## Ti3Rh2Ir (P4/mmm)
r2SCAN results
bulk modulus B: 208 GPa

## PtBaO3 (P6_3cm)
r2SCAN results
bulk modulus B: 78 GPa